Computed values

crystal; space group; functional; remark; result
SrCa2SbN; P4/mmm; HSE06; -; "electronic dielectric constant 8.16; optical refractive index 2.86; linear birefringence 0.101; normal-incidence reflectivity from ε∞ 0.232; electronic polarizability αe 20.6 Å³ per formula unit"
Nb2Ru3Ge2; R3m; HSE06; -; "electronic dielectric constant 23.3; optical refractive index 4.82; linear birefringence 0.105; normal-incidence reflectivity from ε∞ 0.431; electronic polarizability αe 23.3 Å³ per formula unit"
CaCuO2; Cmmm; HSE06; -; "electronic dielectric constant 4.62; optical refractive index 2.15; linear birefringence 0.378; normal-incidence reflectivity from ε∞ 0.133; electronic polarizability αe 6.12 Å³ per formula unit"
InBr2; Pnna; HSE06; -; "electronic dielectric constant 3.91; optical refractive index 1.98; linear birefringence 0.080; normal-incidence reflectivity from ε∞ 0.108; electronic polarizability αe 12.2 Å³ per formula unit"
K3Sn(HF2)F6; C2/c; r2SCAN; has imaginary modes; "electronic dielectric constant 1.91; optical refractive index 1.38; linear birefringence 0.018; normal-incidence reflectivity from ε∞ 0.026; electronic polarizability αe 11.6 Å³ per formula unit; ωLO,max 1698 cm-1"
Ba2Ca2BiSbSe; I4mm; r2SCAN and r2SCAN+rVV10; -; "electronic dielectric constant 9.20; phonon contribution to the static permittivity 25.8; optical refractive index 3.03; linear birefringence 0.204; normal-incidence reflectivity from ε∞ 0.254; electronic polarizability αe 45.5 Å³ per formula unit"
cobalt hydroxychloride; C2/m; r2SCAN+U and HSE06; -; "electronic dielectric constant 3.03; phonon contribution to the static permittivity 2.75; optical refractive index 1.74; linear birefringence 0.032; normal-incidence reflectivity from ε∞ 0.073; electronic polarizability αe 9.46 Å³ per formula unit"
langasite-type STGS; -; HSE06; -; "electronic dielectric constant 3.10; optical refractive index 1.76; linear birefringence 0.051; normal-incidence reflectivity from ε∞ 0.076; electronic polarizability αe 29.9 Å³ per formula unit"